Q: What does DFT (r2SCAN) give for LiPr2OsO6 in P21/c (at 300 K)?
A: The lattice thermal conductivity is 3.7 W/(m K), the isotopically pure lattice thermal conductivity is 3.7 W/(m K), the lattice thermal conductivity in 100 nm grains is 2.6 W/(m K), the lattice thermal diffusivity is 1.4 mm²/s, the isochoric heat capacity is 2.67 MJ/(m³ K) and the heat capacity weighted anharmonic linewidth percent of frequency is 3.2.